[r²SCAN] Mg2RhH2 in I4/mmm: E_f = -0.4 eV atom⁻¹
[PBEsol] Ca3GeN in Pm-3m: E_f = -0.8 eV atom⁻¹